Simulation summary

Within OFR2, rhombohedral CrTi2HfN4 (chromium titanium hafnium nitride) in #160 is found to have a density of states within about 0.2 eV of the Fermi energy of 0.317 states/eV per atom, a spin polarisation near the Fermi level of -22.17 % and a maximum atom-resolved spin moment of 2.285 μB. Heusler ScCu2Ga was studied in DFT-PBEsol, where its density of states within about 0.2 eV of the Fermi energy equals 0.338 states/eV per atom, its average Fermi velocity equals 6.148 10⁵ m/s, its direction-averaged ωp equals 5.073 eV and its ρ × λ (directional average) equals 12.59 10⁻¹⁶ Ω m². tetragonal Ba-Zn-Al compound BaZnAl3 in #119 was studied in optB86b-vdW, where its density of states within about 0.2 eV of the Fermi energy equals 0.362 states/eV per atom. Within LAK, tetragonal Sn-Pb compound Sn3Pb in #122 (remark: doubtful: the k-mesh, or the interpolation on it, may be too coarse) is found to have a density of states within about 0.2 eV of the Fermi energy of 0.485 states/eV per atom. Within BEEF-vdW, rhombohedral Pd-Ag-Sn compound PdAg2Sn4 in #166 (keeping the PdCu2Sn4 lattice) is found to have a density of states within about 0.2 eV of the Fermi energy of 0.401 states/eV per atom. Within vdW-DF3-opt2, WSnSe4 in Cm is found to have a density of states within about 0.2 eV of the Fermi energy of 0.395 states/eV per atom. Within SOGGA11, Mo2Pb3Sb in Fmm2 is found to have a density of states within about 0.2 eV of the Fermi energy of 0.603 states/eV per atom. Within DFT (r2SCAN), rhombohedral Ir3Al3Si (iridium aluminum silicide) in #166 is found to have a density of states within about 0.2 eV of the Fermi energy of 0.419 states/eV per atom, a polycrystalline shear modulus in the Voigt-Reuss-Hill approximation of 86.93 GPa, a modulus of elasticity (Hill average) of 229.7 GPa, an elastic stiffness constant C11 of 355.1 GPa, an elastic stiffness constant C12 of 169.3 GPa and an elastic stiffness constant C13 of 130.3 GPa. Within DFT-PBEsol, Ga3Al2N2Sb3 in Cm is found to have a density of states within about 0.2 eV of the Fermi energy of 0.176 states/eV per atom. monoclinic Sc-Mo compound ScMo5 in #12 (+1.5% (001) biaxial strain, out-of-plane dimension fixed) was studied in HSEsol, where its density of states within about 0.2 eV of the Fermi energy equals 0.551 states/eV per atom, its energy relative to the unstrained structure equals 11.86 meV atom⁻¹ and its average in-plane stress (tensile positive) equals 7.704 GPa. Sc2Au2Cd3 in R-3m (-3.6% biaxial strain in the (0001) plane) was studied in DFT (r2SCAN), where its density of states within about 0.2 eV of the Fermi energy equals 0.462 states/eV per atom, its energy relative to the unstrained structure equals 34.02 meV atom⁻¹ and its average in-plane stress (tensile positive) equals -7.205 GPa. tetragonal Mo-Pt-Cu compound Mo3Pt2Cu3 in #115 was studied in rev-vdW-DF2, where its density of states within about 0.2 eV of the Fermi energy equals 0.631 states/eV per atom. A (111) slab of cubic Ti6In2N (titanium indium nitride) in #225 (19.1 Å thin film) was studied in r2SCAN+SOC, where its density of states within about 0.2 eV of the Fermi energy equals 1.203 states/eV per atom. BaAg2Pb2 in I4/mmm was studied in rev-vdW-DF2, where its density of states within about 0.2 eV of the Fermi energy equals 0.384 states/eV per atom. Within r2SCAN+rVV10, Cu5ZnSe in P4/mmm is found to have a density of states within about 0.2 eV of the Fermi energy of 0.327 states/eV per atom. Within mBEEF, monoclinic Co-Cu-Al compound Co3CuAl4 in #10 (under uniaxial strain of +1.2% in the [001] direction) is found to have a density of states within about 0.2 eV of the Fermi energy of 0.477 states/eV per atom, an energy relative to the unstrained structure of 1.303 meV atom⁻¹ and a uniaxial tensile stress (negative in compression) of 3.258 GPa. Within optB88-vdW, Ta2Nb3Ag in Cmmm is found to have a density of states within about 0.2 eV of the Fermi energy of 1.052 states/eV per atom. cubic Mn6InGaC2 (manganese indium gallium carbide) in #225 (under uniaxial strain of +2% in the [001] direction) was studied in hybrid DFT (HSE06), where its density of states within about 0.2 eV of the Fermi energy equals 0.158 states/eV per atom, its spin polarisation near the Fermi level equals 38.80 %, its maximum atom-resolved spin moment equals 3.942 μB, its energy relative to the unstrained structure equals 3.445 meV atom⁻¹ and its uniaxial tensile stress (negative in compression) equals 3.688 GPa. Within DFT-PBEsol, tetragonal Pt5GaAs (platinum gallium arsenide) in #123 ([100], [001] shear strain component = +3%) is found to have a density of states within about 0.2 eV of the Fermi energy of 0.170 states/eV per atom, an energy relative to the unstrained structure of 3.582 meV atom⁻¹ and a σ_shear of 2.448 GPa. Within vdW-DF, tetragonal Ir-Zn-Ga compound Ir3ZnGa2 in #123 is found to have a density of states within about 0.2 eV of the Fermi energy of 0.188 states/eV per atom. B2 RhAl (under uniaxial strain of +2% in the [110] direction) was studied in r2SCAN+D3(BJ), where its density of states within about 0.2 eV of the Fermi energy equals 0.272 states/eV per atom, its average Fermi velocity equals 5.699 10⁵ m/s, its energy relative to the unstrained structure equals 4.936 meV atom⁻¹ and its uniaxial tensile stress (negative in compression) equals 6.080 GPa. Within DFT (r2SCAN), orthorhombic Ta-Mo-Co-Pt compound TaMoCoPt in #47 is found to have a density of states within about 0.2 eV of the Fermi energy of 0.505 states/eV per atom and an average Fermi velocity of 5.617 10⁵ m/s. tetragonal Y-Cr-Ni compound YCrNi6 in #123 was studied in DFT (LDA), where its density of states within about 0.2 eV of the Fermi energy equals 0.725 states/eV per atom, its spin polarisation near the Fermi level equals 82.84 %, its polycrystalline shear modulus in the Voigt-Reuss-Hill approximation equals 82.21 GPa, its modulus of elasticity (Hill average) equals 215.7 GPa, its elastic stiffness constant C11 equals 287.0 GPa and its elastic stiffness constant C12 equals 137.7 GPa. Within PBEsol+SOC, a (001)-oriented film of YScSb2 (yttrium scandium antimonide) (≈8-Å-thick layer, film plane {110} in the underlying cubic frame, outermost Sb exchanged for Bi) is found to have a density of states within about 0.2 eV of the Fermi energy of 0.434 states/eV per atom. In3AlO in Pm-3m was studied in hybrid DFT (HSE06), where its density of states within about 0.2 eV of the Fermi energy equals 0.469 states/eV per atom. Within HISS, tetragonal Pd-Rh-Zn compound PdRh2Zn in #119 is found to have a density of states within about 0.2 eV of the Fermi energy of 0.312 states/eV per atom and an average Fermi velocity of 4.026 10⁵ m/s. Within vdW-DF-cx, trigonal Ti-Ag-Al compound Ti2AgAl3 in #156 is found to have a density of states within about 0.2 eV of the Fermi energy of 0.709 states/eV per atom. orthorhombic Mn-Fe-Pd-Ni compound MnFe3PdNi5 in #25 was studied in DFT (r2SCAN) (remark: doubtful: it relaxed to a cell whose proportions differ from the given one's by over 8%), where its density of states within about 0.2 eV of the Fermi energy equals 0.626 states/eV per atom, its spin polarisation near the Fermi level equals -53.71 %, its polycrystalline shear modulus in the Voigt-Reuss-Hill approximation equals 70.82 GPa, its modulus of elasticity (Hill average) equals 187.4 GPa, its maximum atom-resolved spin moment equals 3.726 μB and its νH equals 0.323. Within DFT (r2SCAN), trigonal Sn3TiS2Se3 in #156 is found to have a density of states within about 0.2 eV of the Fermi energy of 0.338 states/eV per atom. the tetragonal Sr-Mg-Y compound SrMg2Y (110) surface in #123 (13.9 Å thin film) was studied in TASK, where its density of states within about 0.2 eV of the Fermi energy equals 0.799 states/eV per atom. tetragonal Hf-Au-Cu compound HfAuCu in #129 (keeping the HfPdCu lattice) was studied in TM, where its density of states within about 0.2 eV of the Fermi energy equals 0.438 states/eV per atom. Within DFT (r2SCAN), monoclinic Cu2HgGeSTe2Se in #8 (keeping the Cu2HgSiSTe2Se lattice) is found to have a density of states within about 0.2 eV of the Fermi energy of 0.057 states/eV per atom.